Computed values

r²SCAN run on tetragonal La6SnSb [P4/mmm] finished: reflectance at a wavelength of 450 nm = 43 %, reflectance at a wavelength of 550 nm = 59 %, reflectance at a wavelength of 633 nm = 66 %, reflectance at a wavelength of 650 nm = 64 %
r²SCAN run on tetragonal CrMn2Ru [P4/mmm] finished: reflectance at a wavelength of 450 nm = 52 %, reflectance at a wavelength of 550 nm = 50 %, reflectance at a wavelength of 633 nm = 48 %, reflectance at a wavelength of 650 nm = 48 %
r²SCAN run on trigonal Mg4Ag2Zn3 [P-3m1] finished: reflectance at a wavelength of 450 nm = 83 %, reflectance at a wavelength of 550 nm = 81 %, reflectance at a wavelength of 633 nm = 79 %, reflectance at a wavelength of 650 nm = 79 %
r2SCAN+rVV10 run on trigonal CsKHg2Sb2 [P-3m1] finished: reflectance at a wavelength of 450 nm = 44 %, reflectance at a wavelength of 550 nm = 40 %, reflectance at a wavelength of 633 nm = 37 %, reflectance at a wavelength of 650 nm = 36 %
r²SCAN run on tetragonal ZrPd6Zn [P4/mmm] finished: reflectance at a wavelength of 450 nm = 66 %, reflectance at a wavelength of 550 nm = 61 %, reflectance at a wavelength of 633 nm = 57 %, reflectance at a wavelength of 650 nm = 56 %
r²SCAN run on tetragonal Nb2VRh [P42/mmc] finished: reflectance at a wavelength of 450 nm = 64 %, reflectance at a wavelength of 550 nm = 65 %, reflectance at a wavelength of 633 nm = 66 %, reflectance at a wavelength of 650 nm = 66 %
r²SCAN run on BaPt2Zn3 [C2/m] finished: reflectance at a wavelength of 450 nm = 50 %, reflectance at a wavelength of 550 nm = 56 %, reflectance at a wavelength of 633 nm = 63 %, reflectance at a wavelength of 650 nm = 64 %
r²SCAN run on LaNi2GeP [P4/nmm] finished: reflectance at a wavelength of 450 nm = 39 %, reflectance at a wavelength of 550 nm = 45 %, reflectance at a wavelength of 633 nm = 42 %, reflectance at a wavelength of 650 nm = 42 %